Computed values

r2SCAN+rVV10 gives VTe5 [Cmcm] a largest spin moment within a sphere of 1.61 μB.
r2SCAN+rVV10 gives C20H10CoN12 [No. 2] an energy above hull of 325 meV/atom, a cohesive energy of 5.39 eV/atom and a density of 1.61 g/cm³.
r2SCAN with HSE06 band edges predicts that Sb on Al's site in BaAl2Sb2O7 [R32] (in the growth that favours it most) (remark: further charges may be stable) has a formation energy with Fermi level in mid gap of 1.14 eV.
r²SCAN gives Sr2Ag4Zn3Al [No. 115] a unscreened plasma energy of free electrons of 5.08 eV, a least unscreened plasma energy over polarisations of 4.21 eV, a lowest plasmon of 8.92 eV, a plasmonic quality −ε1/ε2 at 633 nm of 1.7, a sunlight absorbed by an opaque piece of 21 % and a daylight through a 10 nm film of 36 %.